Crystal; Space group; Theory; Refractive index at long wavelengths; Electronic permittivity; Refractive index at 589 nm; Birefringence at long wavelengths; Birefringence at 589 nm; Abbe number
Fr4IBr3; No. 65; r2SCAN+rVV10 shifted to the HSE06 gap; 1.67; 2.80; 1.70; 0.001; 0.001; 33
Bi3O4F; No. 13; r2SCAN shifted to the HSE06 gap; 2.13; 4.54; 2.21; 0.069; 0.079; 20